r2SCAN+rVV10 with HSE06 band edges predicts that the V_{Al} defect in monoclinic Al₂Te₅ (C2/m, no. 12) (remark: further charges may be stable) has a (+1/-2) transition level above the valence band of 0.53 eV, a (+1/-2) transition level below the conduction band of 0.90 eV, a (-2/-3) triple acceptor level above the valence band of 1.00 eV and a (-2/-3) triple acceptor level below the conduction band of 0.43 eV.
r2SCAN predicts that tetragonal Zr₃Rh₂Cu (P4/mmm, no. 123) has a bandwidth of hyperbolic dispersion of 0.00 eV and an average interband ε₂ between 800 and 2500 nm of 49.
vdW-DF-cx gives rhombohedral InGeSe (R-3m, no. 166) an E_f of -0.30 eV/atom.
r2SCAN gives hexagonal Ni₂HfGa (P6₃/mmc, no. 194) an orbital-resolved DOS at E_F for Ni 3d (eV⁻¹ per Ni atom) of 0.37, an orbital-resolved DOS at E_F for Hf 5d (eV⁻¹ per Hf atom) of 0.68, an orbital-resolved DOS at E_F for Ga 4s (eV⁻¹ per Ga atom) of 0.022 and an orbital-resolved DOS at E_F for Ga 4p (eV⁻¹ per Ga atom) of 0.53.
r2SCAN gives orthorhombic cobalt digermanide (Cmce, no. 64) (biaxially strained by +4.5% in the (100) plane, cell otherwise fixed) an avg. NN distance r_NN of 2.517 Å, a shortest Co–neighbor distance in the first coordination shell of 2.506 Å and a maximum first-shell Co–neighbour separation r_max of 2.541 Å.
r2SCAN+rVV10 gives orthorhombic La₂Ni₂Se₅ (Pnma, no. 62) (spin-paired calculation) a ρ of 6.71 g/cc and a cohesive energy of 4.90 eV/atom.
GW (G₀W₀@r2SCAN) predicts that orthorhombic lanthanum copper oxide has a renormalisation factor Z at the valence-band maximum of 0.68 and a quasiparticle weight at the conduction band minimum of 0.65.
r2SCAN+U gives monoclinic Sr₂HfMoO₆ (P2₁/c, no. 14) a rigidity modulus of 83.2 GPa, a Young's modulus of elasticity of 215 GPa, a Poisson's ratio of 0.29, a ρ of 6.82 g/cc, a bulk modulus (K) of 171 GPa and a universal anisotropy index A^U of 0.23.